Simulation summary

Compound & Symmetry & Theory & Result \\
\hline
LiInCu$_{4}$ & F$\bar{4}$3m & BEEF-vdW & E$_{f}$ -0.1 eV atom⁻¹ \\
Cs$_{2}$NpBr$_{5}$Cl & I4mm & HSE06 hybrid DFT & theoretical minimum direct band gap 3.33 eV \\
V$_{4}$Pd & Fmmm & r2SCAN meta-GGA & near-Fermi-level density of states (DOS, window half-width ≈ 0.2 eV) 1.181 states/eV per atom; G$_{Hill}$ 50.03 GPa; E$_{VRH}$ 138.5 GPa; Poisson's ratio (Hill) 0.384; longitudinal wave velocity of the polycrystalline aggregate 5.912 km/s; v$_{t}$ (polycrystal) 2.566 km/s \\
hexagonal perovskite cesium trichlorocuprate(II) & P6$_{1}$22 & r²SCAN+rVV10 & formation energy relative to the convex hull 0.0 meV atom⁻¹; atomization energy per atom 3.25 eV atom⁻¹; crystallographic density D$_{x}$ 3.81 g/cc \\
Rb$_{2}$AgCoO$_{4}$ & Amm2 & r²SCAN+U & effective mass of electrons 1.10 m₀ \\
Bi$_{2}$As$_{2}$STe$_{5}$ & R3m & rVV10 & E$_{f}$ -0.1 eV atom⁻¹ \\
Pd$_{4}$Cu$_{4}$Au & I4/mmm & r2SCAN meta-GGA & real dielectric function ε$_{1}$(633 nm) -11; imaginary part of the relative permittivity at 633 nm 17 \\
Rb3CdBr5 & I4/mcm & r²SCAN+rVV10 & electron effective mass in the ab plane 0.49 m₀; electron effective mass along the c axis 0.44 m₀ \\